First-principles data

r2SCAN+rVV10 gives CeHBrCl (P63mc) a highest spin moment in any atom-centred sphere of 0.93 μ_B, a splitting between spin-up and spin-down bands averaged over the top 1 eV of filled states of 0.000 eV and an average spin splitting within 1 eV above the conduction band minimum of 0.00 eV.

r2SCAN gives Co3 N1 Sn1 (Fd-3m) a highest spin moment in any atom-centred sphere of 0.82 μ_B and an energy by which the best altermagnetic configuration is favored over the best non-altermagnetic one of -44 meV per magnetic atom.

r2SCAN gives Co1 Cu1 Sc2 (P4/mmm) a highest spin moment in any atom-centred sphere of 1.32 μ_B.

r2SCAN+U gives Na2BaNp2O7 (I4/mmm) a highest spin moment in any atom-centred sphere of 1.75 μ_B and an energy by which the best altermagnetic configuration is favored over the best non-altermagnetic one of -0.4 meV per magnetic atom.

r2SCAN+rVV10 gives orthorhombic CuGeO3 a highest spin moment in any atom-centred sphere of 0.69 μ_B and an energy by which the best altermagnetic configuration is favored over the best non-altermagnetic one of -22 meV per magnetic atom.

r2SCAN gives Fe2 S3 Tl1 (P2_1/m) a highest spin moment in any atom-centred sphere of 3.07 μ_B and an energy by which the best altermagnetic configuration is favored over the best non-altermagnetic one of -1.0 meV per magnetic atom.

r2SCAN gives Mn1 Pd6 Y1 (P4/mmm) a highest spin moment in any atom-centred sphere of 4.21 μ_B.

r2SCAN gives D022 VPt3 a highest spin moment in any atom-centred sphere of 1.36 μ_B. In the lab, VPt3 (phase not stated) shows an ordered moment of 1 μB (for V, 1.7 K, atomically ordered).

r2SCAN+U predicts that CuZnGe2O6 (C2/c) has a highest spin moment in any atom-centred sphere of 0.74 μ_B.

r2SCAN+U+rVV10 gives K3Fe2Cl8 (P-1) a highest spin moment in any atom-centred sphere of 3.72 μ_B.

r2SCAN+U predicts that Br4 Cs2 I2 Pu1 (C2/m) has a highest spin moment in any atom-centred sphere of 4.10 μ_B.

r2SCAN+rVV10 predicts that LiUBr6 (C2) has a highest spin moment in any atom-centred sphere of 1.20 μ_B.

r2SCAN+rVV10 gives Ba1 Cr2 Se4 (Pmmn) a highest spin moment in any atom-centred sphere of 2.93 μ_B, a splitting between spin-up and spin-down bands averaged over the top 1 eV of filled states of 0.009 eV, an average spin splitting within 1 eV above the conduction band minimum of 0.006 eV and an energy by which the best altermagnetic configuration is favored over the best non-altermagnetic one of 0.1 meV per magnetic atom.

r2SCAN+rVV10 predicts that C26H24MnN6O2S2 (P-1) has a highest spin moment in any atom-centred sphere of 4.11 μ_B.

r2SCAN+U predicts that Cu3 F12 K2 Pd1 (C2) has a highest spin moment in any atom-centred sphere of 0.80 μ_B.

r2SCAN+U gives Fe1 Ge1 Mo1 O6 (P4_2nm) a highest spin moment in any atom-centred sphere of 3.99 μ_B and an energy by which the best altermagnetic configuration is favored over the best non-altermagnetic one of -25 meV per magnetic atom.